First-principles data

Within r2SCAN+DMFT at 600 K with no U on the anions, paramagnetic, MgTi2O4 (R3m) is found to have an energy of the lowest plasmon by DMFT, for the best-conducting or the mean polarisation of 1.63 eV.